First-principles data

BaSn$_{2}$Bi (Cm) by r²SCAN+rVV10 => mean Bader charge (Ba) 1.20 e, mean Bader charge (Sn) -0.38 e, mean Bader charge (Bi) -0.45 e
FeZrSbO$_{6}$ (P312) by r²SCAN+U => largest spin moment within a sphere 4.02 μB
ZrCoSn (Pnma) by r2SCAN meta-GGA => electrons per atom (filled shells, Zr 4d) 3.1, band centre from the Fermi level (filled shells, Zr 4d) -2.14 eV, electrons per atom (filled shells, Co 3d) 7.9, band centre from the Fermi level (filled shells, Co 3d) -1.80 eV, electrons per atom (filled shells, Sn 5s) 1.3, band centre from the Fermi level (filled shells, Sn 5s) -8.22 eV
In$_{0.4}$O$_{0.6}$ glass, substitutional B on the In site ($\mathrm{B_{In}}$), site-to-site average by HSE06 hybrid DFT (remark: this method failed its lab check; a learned potential made the glass; the carrier often lies away from the defect) => transition level above valence band (+1/0) 0.84 eV, transition level below conduction band (+1/0) 1.28 eV